half-Heusler YAuSn / r²SCAN / formation energy: -0.96 eV/atom
Ca4AgZn3 in R-3m / r²SCAN / permittivity at 633 nm (ε1): -3.4 / permittivity at 633 nm (ε2): 4.7